Computed values

- BaPdP in P-6m2: PBEsol+DMFT electronic heat capacity coefficient γ 2.766 mJ/(mol K²)
- NbAu3 in P4/mmm: PBEsol+DMFT electronic heat capacity coefficient γ 6.148 mJ/(mol K²)
- Y5BiSb4 in R-3m: r2SCAN+rVV10 energy above hull 0.0 meV/atom, cohesive energy 4.90 eV/atom, states at Fermi level 0.12 per eV per atom, unenhanced Sommerfeld coefficient 2.9 mJ/(mol K²), density 6.34 g/cm³, formation energy with spin-orbit coupling -1.352 eV/atom
- ZrGaNi6 in P4/mmm: PBEsol+DMFT electronic heat capacity coefficient γ 18.448 mJ/(mol K²)
- Ba2H2Se in P-3m1: r2SCAN+rVV10 vibrational entropy (50 K) 24.5 J/(mol K), vibrational entropy (100 K) 62.5 J/(mol K), vibrational entropy (200 K) 112.5 J/(mol K), vibrational entropy (298 K) 147.5 J/(mol K), vibrational entropy (600 K) 222.0 J/(mol K), vibrational entropy (1000 K) 282.0 J/(mol K)
- La2MnIr3Si4 in P-4m2: r²SCAN energy above hull 50 meV/atom, cohesive energy 6.07 eV/atom, states at Fermi level 0.56 per eV per atom, unenhanced Sommerfeld coefficient 13.2 mJ/(mol K²), density 9.51 g/cm³, formation energy with spin-orbit coupling -0.959 eV/atom
- TiCuGe in Pnma: r2SCAN+DMFT at 600 K with a fixed double counting magnetic ions' share of the states at the poorer edge of the gap by DMFT, taken as 0 if there is no gap or a wide band sets it 0.00 %, electronic heat capacity coefficient by DMFT 5.01 mJ/(mol K²)
- glassy Si58N42 (2.717 g/cc): r2SCAN+rVV10 (remark: a learned potential made the glass) vibrational entropy at 300 K 1.54 k_B per atom, zero-point energy 94.3 meV/atom
- glassy 43.4Al2O3-45TiO2-11.6Sc2O3 (mol%): r2SCAN+rVV10 (remark: a learned potential made the glass) vibrational entropy at 300 K 1.78 k_B per atom, zero-point energy 83.2 meV/atom
- LaEuGa3O7 in Cmm2: r²SCAN energy above hull 16 meV/atom, cohesive energy 5.54 eV/atom, states at Fermi level 0.21 per eV per atom, unenhanced Sommerfeld coefficient 5.9 mJ/(mol K²), density 5.91 g/cm³
- Ce3Pd20Si6 in Fm-3m: r²SCAN energy above hull 0.0 meV/atom, cohesive energy 5.01 eV/atom, states at Fermi level 0.49 per eV per atom, unenhanced Sommerfeld coefficient 33.9 mJ/(mol K²), density 9.68 g/cm³
- Ba2SrS3 in P-3m1: PET-OMAD-S (machine-learned potential) entropy at 298.15 K 231.24 J/(mol K)
- Ni6In2C in Fm-3m: PBEsol+DMFT electronic heat capacity coefficient γ 19.935 mJ/(mol K²)
- Sc2RuAl3 in R-3m: r²SCAN energy above hull 35 meV/atom, cohesive energy 4.85 eV/atom, states at Fermi level 0.64 per eV per atom, unenhanced Sommerfeld coefficient 9.00 mJ/(mol K²), density 4.40 g/cm³
- GaAl2Sb3 in P3m1: GGA-PBEsol lowest optical phonon at the zone centre (negative if imaginary) 42.68 cm⁻¹, mean linear thermal expansion coefficient at 300 K 4.504 10⁻⁶/K, thermal expansion coefficient across the c axis at 300 K 4.347 10⁻⁶/K, thermal expansion coefficient along the c axis at 300 K 4.817 10⁻⁶/K, mean Grüneisen parameter at 300 K 0.543, heat capacity at constant pressure at 300 K 138.96 J/(mol K)
- HfRh5Ga4 in P4/mmm: r²SCAN energy above hull 51 meV/atom, cohesive energy 5.27 eV/atom, states at Fermi level 0.28 per eV per atom, unenhanced Sommerfeld coefficient 6.7 mJ/(mol K²), density 11.35 g/cm³, formation energy with spin-orbit coupling -0.776 eV/atom
- RbC4O2N2H3S in C2/m: r²SCAN isochoric heat capacity (50 K) 48 J/(mol K), isochoric heat capacity (100 K) 82 J/(mol K), isochoric heat capacity (200 K) 121 J/(mol K), isochoric heat capacity (298 K) 153 J/(mol K), isochoric heat capacity (600 K) 228 J/(mol K), isochoric heat capacity (1000 K) 272 J/(mol K)
- LaHf2F11 in Ibam: r²SCAN isochoric heat capacity (50 K) 69 J/(mol K), isochoric heat capacity (100 K) 157 J/(mol K), isochoric heat capacity (200 K) 255 J/(mol K), isochoric heat capacity (298 K) 297 J/(mol K), isochoric heat capacity (600 K) 335 J/(mol K), isochoric heat capacity (1000 K) 343 J/(mol K)
- Ru2RhAl3 in Cmmm: PBEsol+DMFT electronic heat capacity coefficient γ 9.936 mJ/(mol K²)
- Ca2YIn3 in P4/mmm: r²SCAN energy above hull 7 meV/atom, cohesive energy 3.17 eV/atom, states at Fermi level 0.39 per eV per atom, unenhanced Sommerfeld coefficient 5.58 mJ/(mol K²), density 5.14 g/cm³
- La3SnN in P63/mmc: r2SCAN+rVV10 energy above hull 35 meV/atom, cohesive energy 5.34 eV/atom, states at Fermi level 0.62 per eV per atom, unenhanced Sommerfeld coefficient 7.30 mJ/(mol K²), density 6.88 g/cm³, formation energy with spin-orbit coupling -1.151 eV/atom
- Ca3PaNp2N6 in C2/m: r²SCAN energy above hull 20 meV/atom, cohesive energy 5.76 eV/atom, states at Fermi level 0.17 per eV per atom, unenhanced Sommerfeld coefficient 4.9 mJ/(mol K²), density 8.13 g/cm³, formation energy with spin-orbit coupling -1.593 eV/atom
- AgInGa in F-43m: r²SCAN energy above hull 68 meV/atom, cohesive energy 2.67 eV/atom, states at Fermi level 0.33 per eV per atom, unenhanced Sommerfeld coefficient 2.34 mJ/(mol K²), density 7.40 g/cm³
- ScNi4Cu in F-43m: r²SCAN energy above hull 0.0 meV/atom, cohesive energy 4.70 eV/atom, states at Fermi level 0.96 per eV per atom, unenhanced Sommerfeld coefficient 13.56 mJ/(mol K²), density 7.74 g/cm³
- MgYNi2Ga2 in P-3m1: PBEsol+DMFT electronic heat capacity coefficient γ 9.960 mJ/(mol K²)
- SrCu2In3 in P6/mmm: r²SCAN energy above hull 95 meV/atom, cohesive energy 3.05 eV/atom, states at Fermi level 0.30 per eV per atom, unenhanced Sommerfeld coefficient 4.20 mJ/(mol K²), density 7.04 g/cm³
- rutile GeO2: r²SCAN vibrational entropy (50 K) 0.9 J/(mol K), vibrational entropy (100 K) 6.0 J/(mol K), vibrational entropy (200 K) 22.8 J/(mol K), vibrational entropy (298 K) 40.2 J/(mol K), vibrational entropy (600 K) 81.9 J/(mol K), vibrational entropy (1000 K) 117.6 J/(mol K) [lab value: standard entropy = 39.71 J/(mol K) (crII, 298.15 K)]
- AgAlSiO4 in I-4: r²SCAN vibrational entropy (50 K) 15.4 J/(mol K), vibrational entropy (100 K) 42.7 J/(mol K), vibrational entropy (200 K) 93.1 J/(mol K), vibrational entropy (298 K) 135.1 J/(mol K), vibrational entropy (600 K) 231.0 J/(mol K), vibrational entropy (1000 K) 312.9 J/(mol K)
- Cd2AgAlTe4 in I-42m: PET-OMAD-S (machine-learned potential) lowest optical phonon at the zone centre (negative if imaginary) 36.91 cm⁻¹, mean linear thermal expansion coefficient at 300 K 3.747 10⁻⁶/K, mean Grüneisen parameter at 300 K 0.401, heat capacity at constant pressure at 300 K 192.08 J/(mol K), entropy at 298.15 K 354.08 J/(mol K)
- Lu5Ga3 in P63/mcm: r²SCAN energy above hull 22 meV/atom, cohesive energy 4.32 eV/atom, states at Fermi level 1.10 per eV per atom, unenhanced Sommerfeld coefficient 20.72 mJ/(mol K²), density 9.44 g/cm³
- Ag7ZnF12 in R-3: r²SCAN vibrational entropy (50 K) 124 J/(mol K), vibrational entropy (100 K) 290 J/(mol K), vibrational entropy (200 K) 546 J/(mol K), vibrational entropy (298 K) 724 J/(mol K), vibrational entropy (600 K) 1056 J/(mol K), vibrational entropy (1000 K) 1308 J/(mol K)
- Ba2AuSi3 in Fddd: r²SCAN energy above hull 0.0 meV/atom, cohesive energy 4.24 eV/atom, states at Fermi level 0.15 per eV per atom, unenhanced Sommerfeld coefficient 2.10 mJ/(mol K²), density 5.87 g/cm³, formation energy with spin-orbit coupling -0.669 eV/atom